DFT results

C10H12Br7Mo3S8 (space group P-1, triclinic) / r²SCAN+rVV10 / atomic volume 16.9 Å3/atom
NiAs-type MgTe (space group P63/mmc) / r²SCAN+rVV10 / Te 5s PDOS per atom integrated over occupied states 1.9 / DOS-weighted average of E − E_VBM over occupied Te 5s states -10.64 eV / Te 5p PDOS per atom integrated over occupied states 5.3 / DOS-weighted average of E − E_VBM over occupied Te 5p states -2.19 eV
U2Fe3Si (space group P63/mmc) / r²SCAN / magnetic moment per atom 0.25 μB/atom
Zr2CuSn (space group P4/mmm) / r²SCAN / lowest optical-branch frequency at the BZ center (negative for an imaginary mode) 81.91 cm⁻¹